Calculated properties

Compound  Symmetry  Theory  Result
AuAg$_3$SeS  I2$_1$3, cubic  r2SCAN  V$_{zz}$(Se) 5.46 ×10²¹ V/m²; η of the EFG at Se 0.00; V$_{zz}$(S) 2.77 ×10²¹ V/m²; η of the EFG at S 0.00; S quadrupolar coupling constant C$_Q$ (absolute value) 4.65 MHz; highest S NQR frequency 2.33 MHz
Co$_4$NbTi$_5$  P4/mmm, tetragonal  r2SCAN  V$_{zz}$(Nb) -1.63 ×10²¹ V/m²; η of the EFG at Nb 0.00; Nb quadrupolar coupling constant C$_Q$ (absolute value) 12.6 MHz; highest Nb NQR frequency 2.10 MHz
Cu$_3$Na$_4$KF$_{12}$  Im-3, cubic  r2SCAN  V$_{zz}$(K) 0.00 ×10²¹ V/m²; V$_{zz}$(Na) 0.70 ×10²¹ V/m²; η of the EFG at Na 0.00; Na quadrupolar coupling constant C$_Q$ (absolute value) 1.77 MHz; highest Na NQR frequency 0.884 MHz; V$_{zz}$(Cu) -15.2 ×10²¹ V/m²
Cu$_2$Ni$_7$Sc$_3$  R-3m, rhombohedral  r2SCAN  V$_{zz}$(Cu) -4.19 ×10²¹ V/m²; η of the EFG at Cu 0.00; Cu quadrupolar coupling constant C$_Q$ (absolute value) 22.3 MHz; highest Cu NQR frequency 11.1 MHz
SnHgBaS$_4$  Ama2, orthorhombic  r2SCAN+rVV10  V$_{zz}$(Ba) 5.08 ×10²¹ V/m²; η of the EFG at Ba 0.90; Ba quadrupolar coupling constant C$_Q$ (absolute value) 29.0 MHz; highest Ba NQR frequency 16.4 MHz; V$_{zz}$(Sn) -8.66 ×10²¹ V/m²; η of the EFG at Sn 0.40
PdMg$_2$Y  Cmcm, orthorhombic  r2SCAN  V$_{zz}$(Pd) 6.96 ×10²¹ V/m²; η of the EFG at Pd 0.90; Pd quadrupolar coupling constant C$_Q$ (absolute value) 111 MHz; highest Pd NQR frequency 29.8 MHz
Ir$_4$FeV$_5$  P4/mmm, tetragonal  r2SCAN  V$_{zz}$(Fe) 1.57 ×10²¹ V/m²; η of the EFG at Fe 0.00
In$_3$Pt$_4$Sr$_2$  Cmce, orthorhombic  r2SCAN  V$_{zz}$(Sr) 3.28 ×10²¹ V/m²; η of the EFG at Sr 0.07; Sr quadrupolar coupling constant C$_Q$ (absolute value) 24.2 MHz; highest Sr NQR frequency 4.03 MHz
PtEu$_2$Si$_3$  P6/mmm, hexagonal  r2SCAN  V$_{zz}$(Si) -1.64 ×10²¹ V/m²
AuNaRbAs  P2$_1$/m, monoclinic  r2SCAN+rVV10  V$_{zz}$(Rb) -3.75 ×10²¹ V/m²; η of the EFG at Rb 0.85; Rb quadrupolar coupling constant C$_Q$ (absolute value) 12.1 MHz; highest Rb NQR frequency 6.74 MHz; V$_{zz}$(Na) 0.56 ×10²¹ V/m²; η of the EFG at Na 0.35
RhCl4F6  P2_1/c, #14  r2SCAN+rVV10  V$_{zz}$(Rh) 19.5 ×10²¹ V/m²; η of the EFG at Rh 0.08
BiGa$_4$Mg$_5$  P4/mmm, tetragonal  r2SCAN  V$_{zz}$(Bi) -27.0 ×10²¹ V/m²; η of the EFG at Bi 0.00; Bi quadrupolar coupling constant C$_Q$ (absolute value) 275 MHz; highest Bi NQR frequency 45.8 MHz
Re$_2$CuAgO$_8$  C2/m, monoclinic  r2SCAN+rVV10  V$_{zz}$(Ag) -19.0 ×10²¹ V/m²; η of the EFG at Ag 0.37; V$_{zz}$(Cu) 5.44 ×10²¹ V/m²; η of the EFG at Cu 0.03; Cu quadrupolar coupling constant C$_Q$ (absolute value) 28.9 MHz; highest Cu NQR frequency 14.5 MHz
Co$_2$Nb$_4$N  Fd-3m, cubic  r2SCAN  V$_{zz}$(Co) 2.52 ×10²¹ V/m²; η of the EFG at Co 0.00; Co quadrupolar coupling constant C$_Q$ (absolute value) 25.6 MHz; highest Co NQR frequency 5.48 MHz; V$_{zz}$(N) 0.07 ×10²¹ V/m²; η of the EFG at N 0.00
Sc2SbTe  R3m  r2SCAN+rVV10  V$_{zz}$(Sb) 2.29 ×10²¹ V/m²; η of the EFG at Sb 0.00; Sb quadrupolar coupling constant C$_Q$ (absolute value) 30.1 MHz; highest Sb NQR frequency 9.02 MHz; V$_{zz}$(Te) 1.89 ×10²¹ V/m²; η of the EFG at Te 0.00
In$_4$RhMg  I4/mcm, tetragonal  r2SCAN  V$_{zz}$(In) -10.2 ×10²¹ V/m²; η of the EFG at In 0.79; In quadrupolar coupling constant C$_Q$ (absolute value) 191 MHz; highest In NQR frequency 30.1 MHz